With r²SCAN+rVV10, we obtain for Ba2TiS4 (Pnma) an E_hull of 0.0 meV per atom, an atomization energy per atom of 5.24 eV atom⁻¹ and a theoretical density of 3.92 g cm⁻³.
Calculations on Cs3TbBi2Te6 (C2/m) with r²SCAN+rVV10 (remark: 4f levels left out) yield an E_hull of 4 meV per atom, a theoretical density of 6.02 g cm⁻³ and a formation energy per atom including spin-orbit coupling of -1.005 eV atom⁻¹.
With r²SCAN+rVV10, we obtain for Pt2VS6 (P-1) an E_hull of 61 meV per atom, an atomization energy per atom of 4.55 eV atom⁻¹, a theoretical density of 6.02 g cm⁻³ and a formation energy per atom including spin-orbit coupling of -0.592 eV atom⁻¹.
With r²SCAN+rVV10, we obtain for K₆OBr₄ (R3̄c) an E_hull of 0.0 meV per atom, an atomization energy per atom of 3.08 eV atom⁻¹ and a theoretical density of 2.75 g cm⁻³.
Calculations on Cs₂RbYCl₆ (Pmmn) with r²SCAN+rVV10 yield an E_hull of 32 meV per atom, an atomization energy per atom of 3.98 eV atom⁻¹ and a theoretical density of 2.93 g cm⁻³.
With r²SCAN+rVV10, we obtain for bromine monofluoride (BrF) (P2₁2₁2₁) an E_hull of 36 meV per atom, an atomization energy per atom of 1.79 eV atom⁻¹ and a theoretical density of 3.75 g cm⁻³.
Calculations on HgS (Pmn21) with r²SCAN+rVV10 yield an E_hull of 82 meV per atom, an atomization energy per atom of 2.07 eV atom⁻¹, a theoretical density of 8.14 g cm⁻³ and a formation energy per atom including spin-orbit coupling of -0.168 eV atom⁻¹. When HgS (P3121) is measured, the formation enthalpy is -58.2 kJ/mol (298 K, red form). When HgS (phase not stated) is measured, the cohesive energy is 391 kJ/mol (heats of formation) and the density is 7.73 g/cm³.
With r²SCAN+rVV10, we obtain for K₃Gd(C₂O₄)₃·3H₂O (P1̄) an E_hull of 50 meV per atom, an atomization energy per atom of 5.17 eV atom⁻¹ and a theoretical density of 2.71 g cm⁻³.
Calculations on Ruddlesden-Popper Sr₂CoO₄ with r2SCAN yield an E_hull of 18 meV per atom, an atomization energy per atom of 5.11 eV atom⁻¹ and a theoretical density of 5.54 g cm⁻³.
Calculations on In₃ThI₇ (Cm) with r²SCAN+rVV10 yield an E_hull of 55 meV per atom, an atomization energy per atom of 3.09 eV atom⁻¹, a theoretical density of 5.20 g cm⁻³ and a formation energy per atom including spin-orbit coupling of -0.850 eV atom⁻¹.
Calculations on Sr₄MnRuO₈ (Cmmm) with r²SCAN+U yield an E_hull of 0.0 meV per atom and a theoretical density of 5.48 g cm⁻³.
Calculations on Na₂Zr(OH)₆ (P3̄) with r²SCAN+rVV10 yield an E_hull of 11 meV per atom, an atomization energy per atom of 4.41 eV atom⁻¹ and a theoretical density of 2.82 g cm⁻³.
Calculations on zinc succinate (ZnH₄C₄O₄) (C2/c) with r2SCAN yield an E_hull of 104 meV per atom, an atomization energy per atom of 4.86 eV atom⁻¹ and a theoretical density of 2.24 g cm⁻³.
With r²SCAN+rVV10, we obtain for RbSbSe2 (P-1) an E_hull of 0.0 meV per atom, an atomization energy per atom of 3.08 eV atom⁻¹, a theoretical density of 4.67 g cm⁻³ and a formation energy per atom including spin-orbit coupling of -0.815 eV atom⁻¹.
With r²SCAN+U+rVV10, we obtain for K₂CuBr₄ (P4/mmm) an E_hull of 21 meV per atom and a theoretical density of 3.34 g cm⁻³.
With r²SCAN+rVV10, we obtain for NaGaPaCl6 (P-31c) an E_hull of 63 meV per atom, an atomization energy per atom of 4.01 eV atom⁻¹, a theoretical density of 3.38 g cm⁻³ and a formation energy per atom including spin-orbit coupling of -1.908 eV atom⁻¹.
Calculations on Ba₂MgFe₂B₂P₄O₁₈ (P1̄) with r²SCAN+U yield an E_hull of 22 meV per atom and a theoretical density of 3.97 g cm⁻³.
Calculations on ordered inverse spinel lithium iron(II) chloride with r²SCAN+U yield an E_hull of 0.0 meV per atom and a theoretical density of 2.50 g cm⁻³.
With r²SCAN+rVV10, we obtain for TlGdP2S6 (P21) an E_hull of 0.0 meV per atom, an atomization energy per atom of 4.16 eV atom⁻¹, a theoretical density of 4.38 g cm⁻³ and a formation energy per atom including spin-orbit coupling of -0.924 eV atom⁻¹.
Calculations on Cu₆MgOF₁₁ (P1) with r²SCAN+U yield an E_hull of 95 meV per atom and a theoretical density of 4.77 g cm⁻³.
Calculations on C₅H₇BrO₂Pd (P1̄) with r²SCAN+rVV10 yield an E_hull of 204 meV per atom, an atomization energy per atom of 4.46 eV atom⁻¹ and a theoretical density of 2.72 g cm⁻³.
Calculations on CuInSiSe4 (I-4) with r²SCAN+rVV10 yield an E_hull of 0.0 meV per atom, an atomization energy per atom of 3.73 eV atom⁻¹ and a theoretical density of 5.03 g cm⁻³.
With r2SCAN, we obtain for γ-sodium tetrafluoroberyllate (Pnma) an E_hull of 0.0 meV per atom, an atomization energy per atom of 4.60 eV atom⁻¹ and a theoretical density of 2.53 g cm⁻³. Experimentally, it has a density of 2.47 g/cm³.
With r2SCAN, we obtain for Na₃Sc₂AlO₆ (C2/m) an E_hull of 50 meV per atom, an atomization energy per atom of 5.62 eV atom⁻¹ and a theoretical density of 3.57 g cm⁻³.